Within DFT-HSE06, tetragonal Sr2PdPt4Ge3 (P-4m2, No. 115) is found to have a theoretical band gap of 0.00 eV.
Sc2Sb2Se3S3 (Pm) was studied in RS-DDH+SOC, where its theoretical band gap equals 1.21 eV.
Within DD-r2SCANH with spin-orbit coupling, rhombohedral InSnBr3 (R3c, No. 161) is found to have a theoretical band gap of 4.15 eV.
Within DFT-HSE06, rhombohedral Tl2CeBr6 (R-3, No. 148) is found to have a theoretical band gap of 2.37 eV.